{"compound": "ScCuSrF6", "space_group": "P-31c, no. 163", "method": "r2SCAN meta-GGA", "formation energy [eV/atom]": -3.48}
{"compound": "Ni0.5Mg0.5MoO4", "space_group": "P2/c, no. 13", "system": "random alloy", "method": "r2SCAN+U", "formation energy [eV/atom]": -2.07}
{"compound": "Sn6VTa5", "space_group": "C2/m, no. 12", "method": "WC", "remark": "doubtful: it includes the strain energy of another functional's geometry", "formation energy [eV/atom]": 0.06}
{"compound": "ordered Na2Se0.5S0.5", "space_group": "I4_1/amd, no. 141", "method": "r2SCAN+rVV10", "formation energy [eV/atom]": -1.26}
{"compound": "AlHf2C", "space_group": "Cmcm, no. 63", "method": "r2SCAN meta-GGA", "formation energy [eV/atom]": -0.76}
{"compound": "Pd7La", "space_group": "Fm-3m, no. 225", "method": "r2SCAN meta-GGA", "formation energy [eV/atom]": -0.42}
{"compound": "ScCsC2S6", "space_group": "R-3, no. 148", "method": "r2SCAN meta-GGA", "formation energy [eV/atom]": -0.60}
{"compound": "Ga5Ba", "space_group": "P6/mmm, no. 191", "method": "r2SCAN meta-GGA", "formation energy [eV/atom]": -0.29}
{"compound": "double perovskite YBa2SbO6", "method": "HSE06 hybrid DFT", "formation energy [eV/atom]": -2.76}
{"compound": "CuAlTe2", "space_group": "I-42d", "method": "HSE06+D3", "formation energy [eV/atom]": -0.41}
{"compound": "CoErH6", "space_group": "R-3m, no. 166", "method": "r2SCAN meta-GGA", "formation energy [eV/atom]": -0.40}
{"compound": "Pt3Te", "space_group": "I4/mmm, no. 139", "system": "no spin", "method": "r2SCAN+rVV10", "formation energy [eV/atom]": -0.11}